Simulation summary

Q: What does HSE06 hybrid DFT give for a F-on-O substitution adjacent to an O interstitial in hexagonal La2O3 (space group No. 164) (remark: F_O–O_i(-1) has rearranged away from the named sites)?
A: The defect magnetic moment μ in the q = -1 state is 0 μ_B.

Q: What does HSE06 hybrid DFT give for Ga on As's site next to Te on As's site in zinc-blende GaAs (space group F-43m) (remark: another spin is within 0.1 eV)?
A: The defect magnetic moment μ in the q = +1 state is 0 μ_B.